- high tridymite (silicon dioxide), holes: HSE06+SOC 300 K Seebeck coefficient when doped to 1e+18 carriers per cubic centimeter 759 μV/K, 300 K Seebeck coefficient when doped to 1e+19 carriers per cubic centimeter 561 μV/K, 300 K Seebeck coefficient when doped to 1e+20 carriers per cubic centimeter 362 μV/K, 300 K Seebeck coefficient when doped to 1e+21 carriers per cubic centimeter 167 μV/K
- SrNb8O14 (space group Pbam), holes: HSE06+SOC 300 K Seebeck coefficient when doped to 1e+18 carriers per cubic centimeter 747 μV/K, 300 K Seebeck coefficient when doped to 1e+19 carriers per cubic centimeter 549 μV/K, 300 K Seebeck coefficient when doped to 1e+20 carriers per cubic centimeter 351 μV/K, 300 K Seebeck coefficient when doped to 1e+21 carriers per cubic centimeter 156 μV/K
- LiMgAsO4 (space group Pnma), holes: HSE06+SOC 300 K Seebeck coefficient when doped to 1e+18 carriers per cubic centimeter 639 μV/K, 300 K Seebeck coefficient when doped to 1e+19 carriers per cubic centimeter 442 μV/K, 300 K Seebeck coefficient when doped to 1e+20 carriers per cubic centimeter 250 μV/K, 300 K Seebeck coefficient when doped to 1e+21 carriers per cubic centimeter 99 μV/K
- Zr₂ON₂ (space group P1, #1), holes: HSE06+SOC 300 K Seebeck coefficient when doped to 1e+18 carriers per cubic centimeter 603 μV/K, 300 K Seebeck coefficient when doped to 1e+19 carriers per cubic centimeter 406 μV/K, 300 K Seebeck coefficient when doped to 1e+20 carriers per cubic centimeter 216 μV/K, 300 K Seebeck coefficient when doped to 1e+21 carriers per cubic centimeter 58 μV/K
- InAlS2 (space group C2/c), electrons: HSE06+SOC 300 K Seebeck coefficient when doped to 1e+18 carriers per cubic centimeter -330 μV/K, 300 K Seebeck coefficient when doped to 1e+19 carriers per cubic centimeter -150 μV/K, 300 K Seebeck coefficient when doped to 1e+20 carriers per cubic centimeter -44 μV/K
- ZnC2O4 (space group P21/c), holes: HSE06+SOC 300 K Seebeck coefficient when doped to 1e+18 carriers per cubic centimeter 694 μV/K, 300 K Seebeck coefficient when doped to 1e+19 carriers per cubic centimeter 495 μV/K, 300 K Seebeck coefficient when doped to 1e+20 carriers per cubic centimeter 299 μV/K, 300 K Seebeck coefficient when doped to 1e+21 carriers per cubic centimeter 115 μV/K
- BaSi2O5 (space group C2/c), holes: HSE06+SOC (remark: The holes are so heavy that they may hop rather than move in bands, which the calculation assumes) 300 K Seebeck coefficient when doped to 1e+18 carriers per cubic centimeter 669 μV/K, 300 K Seebeck coefficient when doped to 1e+19 carriers per cubic centimeter 471 μV/K, 300 K Seebeck coefficient when doped to 1e+20 carriers per cubic centimeter 274 μV/K
- SrAu₂O₄ (space group I4₁/a, #88), holes: r²SCAN+SOC 300 K Seebeck coefficient when doped to 1e+18 carriers per cubic centimeter 679 μV/K, 300 K Seebeck coefficient when doped to 1e+19 carriers per cubic centimeter 483 μV/K, 300 K Seebeck coefficient when doped to 1e+20 carriers per cubic centimeter 298 μV/K, 300 K Seebeck coefficient when doped to 1e+21 carriers per cubic centimeter 166 μV/K